{"compound": "CuGa5S8", "space_group": "P-42m", "method": "r²SCAN", "isochoric specific heat capacity (298 K) [J g⁻¹ K⁻¹]": 0.465}
{"compound": "ScCu₅Al₇", "space_group": "Imm2, No. 44", "method": "r²SCAN", "reflectance at 450 nm [%]": 62, "reflectance at 550 nm [%]": 61, "reflectance at 633 nm [%]": 62, "reflectance at 650 nm [%]": 61}